{"compound": "cubic ZrO2 (110) (distorted by relaxation)/TiN (100) stack", "method": "r2SCAN+rVV10", "remark": "this method missed its lab check", "electronic permittivity of the film along the normal": 5.32}